{"compound": "CdHf(BO3)2", "space_group": "R-3", "method": "r²SCAN", "O quadrupolar coupling constant C_Q (absolute value) [MHz]": 3.70, "highest O NQR frequency [MHz]": 1.02}
{"compound": "NiMnS4", "space_group": "Imma", "method": "r²SCAN", "average QTAIM atomic volume of Ni [Å³]": 9.1, "average QTAIM atomic volume of Mn [Å³]": 8.9, "average QTAIM atomic volume of S [Å³]": 22.3}
{"compound": "Mn2Se3S", "space_group": "Pm", "system": "at 300 K", "method": "r2SCAN+rVV10", "50% quantile of the κ_L-weighted phonon frequency distribution for a 100 nm grain size [cm-1]": 76, "90% quantile of the κ_L-weighted phonon frequency distribution for a 100 nm grain size [cm-1]": 123}
{"compound": "tetragonal FeIn(AsO4)2", "space_group": "I-4m2, No. 119", "system": "at 300 K", "method": "r2SCAN+U", "a-axis lattice thermal conductivity [W/(m·K)]": 3.4, "lattice thermal conductivity κ_l in the b direction [W/(m·K)]": 3.4, "lattice thermal conductivity κ_l in the c direction [W/(m·K)]": 3.3}
{"compound": "fcc Co (111) contact on InGaN2 (010) [wurtzite (10-10)]", "method": "r2SCAN+rVV10 with HSE06 band edges", "remark": "this method failed a lab check: a barrier's change between two metals on one substrate", "φ_Bn [eV]": -0.00163, "φ_Bp [eV]": 1.60}
{"compound": "trigonal BTe", "space_group": "P-3m1, No. 164", "method": "r2SCAN+D4", "calculated band gap [eV]": 1.82}
{"compound": "orthorhombic BaAgAuSe2", "space_group": "Cmme, No. 67", "method": "HSE", "calculated band gap [eV]": 1.32}
{"compound": "(001)-oriented monoclinic KTlRe2O8 surface", "space_group": "P21, No. 4", "method": "r²SCAN", "surface energy [J m⁻²]": 0.14}
{"compound": "tetragonal ScMnCu4Al2", "space_group": "P4/mmm, No. 123", "method": "r2SCAN + SOC", "Sc orbital moment for magnetization along the c axis [Bohr magnetons]": 0.003, "m_orb(Sc) for M ∥ a [Bohr magnetons]": -0.001}
{"compound": "V2WRh5", "space_group": "Pbam", "method": "r²SCAN", "electron occupation of the 3d subshell per vanadium atom": 3.8, "occupied V 3d band centre relative to E_F [eV]": -2.15, "electron occupation of the 5d subshell per tungsten atom": 4.8, "occupied W 5d band centre relative to E_F [eV]": -2.94, "electron occupation of the 4d subshell per rhodium atom": 8.2, "occupied Rh 4d band centre relative to E_F [eV]": -3.21}
{"compound": "bcc lithium", "method": "r²SCAN", "electron population outside the atomic regions per formula unit": 0.83}
{"compound": "SrRuO3 (100) with a Mg (0001) overlayer", "method": "r2SCAN+rVV10", "work of separation [J m⁻²]": 2.55, "minimum interfacial distance [Å]": 1.93, "work function difference (film minus the substrate) [eV]": -1.07}
{"compound": "Li6B4O9", "space_group": "P21/c", "method": "r2SCAN shifted to the HSE06 gap", "589 nm refractive index along an indicatrix axis inclined at 6° to a": 1.50, "n_b(589 nm)": 1.59, "refractive index n for 589 nm light polarised almost normal to the a–b plane": 1.60}
{"compound": "trigonal PbGd2I2", "space_group": "P-3m1, No. 164", "method": "r2SCAN+rVV10", "energy above hull (E_hull) [meV per atom]": 0.0, "crystal binding energy relative to isolated atoms [eV per atom]": 4.13, "density [g/cm^3]": 7.08, "spin-orbit-corrected formation energy per atom [eV per atom]": -1.228}
{"compound": "monoclinic NaMnBrF2", "space_group": "P21/m, No. 11", "method": "HSE", "size of the largest magnetic moment inside any manganese atomic sphere [Bohr magnetons]": 4.14}
{"compound": "tetragonal Tm2Au2In", "space_group": "P4/mbm, No. 127", "method": "r²SCAN", "average QTAIM atomic volume of Tm [Å³]": 15.4, "average QTAIM atomic volume of Au [Å³]": 27.1, "average QTAIM atomic volume of In [Å³]": 26.8}
{"compound": "CsNiI3", "space_group": "P63/mmc", "method": "r2SCAN+U+rVV10", "bulk modulus B [GPa]": 17}
{"compound": "rhombohedral Ca2Ni6AlSi", "space_group": "R-3, No. 148", "method": "r²SCAN", "electron occupation of the 3d subshell per nickel atom": 9.0, "occupied Ni 3d band centre relative to E_F [eV]": -1.99, "electron occupation of the 3p subshell per aluminum atom": 2.7, "occupied Al 3p band centre relative to E_F [eV]": -2.98, "electron occupation of the 3p subshell per silicon atom": 3.4, "occupied Si 3p band centre relative to E_F [eV]": -3.83}
{"compound": "ZnCrF4", "space_group": "P21/c", "method": "r2SCAN+U", "calculated band gap [eV]": 1.31}
{"compound": "tetragonal SrCoNiGe2", "space_group": "I-4m2, No. 119", "method": "r²SCAN", "maximum sphere-projected spin moment [Bohr magnetons]": 1.39}
{"compound": "tetragonal LiCuO", "space_group": "I4/mmm, No. 139", "method": "r²SCAN", "electron Fröhlich coupling constant": 0.627, "polaron binding energy E_pol (electron) [meV]": 43, "polaronic electron mass [m_e]": 0.68, "Fröhlich coupling constant α for holes": 1.38, "stabilisation energy of the hole polaron [meV]": 95, "hole polaron effective mass [m_e]": 3.8}
{"compound": "Ta5W2", "space_group": "C2/m", "method": "MACE-MPA-0 (machine-learned potential)", "formation energy [eV per atom]": -0.07}
{"compound": "a-Zr2Al2O7", "system": "Va_O", "method": "HSE", "remark": "this method missed its lab check; a learned potential made the glass; only 2 of 6 sites gave a value", "standard deviation over sites of the vertical charge transition level above the VBM, charge +2 to +1 [eV]": 0.23}
{"compound": "wurtzite-derived Mg2SbN3", "method": "r²SCAN", "V/N [A^3/atom]": 13.5}
{"compound": "C4H12Cl4FeP", "space_group": "P63mc", "method": "r2SCAN+rVV10", "effective mass of holes in the a–b plane [m_e]": 5.4, "c-axis hole effective mass [m_e]": 5.4}
{"compound": "Cu2SiTe3", "space_group": "Cc", "system": "Te on Si's site", "method": "r2SCAN+rVV10 with HSE06 band edges", "remark": "further charges may be stable", "zero-phonon transition energy for hole capture by the q = -1 defect [eV]": 0.52, "Franck–Condon shift for hole capture at charge -1 [eV]": 0.12, "average phonon energy for hole capture in charge state -1 [meV]": 9, "lower bound on the Huang–Rhys factor S for hole capture in charge state -1": 13.1, "classical NMP hole-capture barrier (initial charge state -1) [eV]": 0.36, "luminescence peak if a centre of charge -1 captures a hole radiatively [eV]": 0.41}
{"compound": "orthorhombic ZrPd2", "space_group": "Fddd, No. 70", "method": "BEEF-vdW", "formation energy [eV per atom]": -0.73}
{"compound": "a-Se-As (44 at.% As, balance Se)", "method": "r2SCAN+rVV10", "remark": "a learned potential made the glass", "density [g/cm^3]": 4.42}
{"compound": "C-type scandium oxide", "system": "on the r2SCAN structure", "method": "r2SCAN0", "calculated minimum direct band gap [eV]": 6.84, "observed": "band gap 5.7 eV"}
{"compound": "triclinic C6H12K2MnN8O16", "space_group": "P-1, No. 2", "method": "r2SCAN+U+rVV10", "energy above hull (E_hull) [meV per atom]": 414, "density [g/cm^3]": 2.11}
{"compound": "hexagonal ordered Ba0.5Sr0.5Ga2", "space_group": "P6/mmm, No. 191", "method": "G0W0@r2SCAN", "τ_e at 2 eV (G₀W₀) [fs]": 3.8, "inelastic mean free path (IMFP) of 2 eV electrons from G₀W₀ [nm]": 2.4, "inelastic mean free path (IMFP) of 5 eV electrons from G₀W₀ [nm]": 1.11, "τ_h at 2 eV (G₀W₀) [fs]": 1.9, "hole IMFP at 2 eV (G0W0) [nm]": 1.1}
{"compound": "orthorhombic Ca2MoCu", "space_group": "Pmc21, No. 26", "method": "r²SCAN", "V/N [A^3/atom]": 27.4}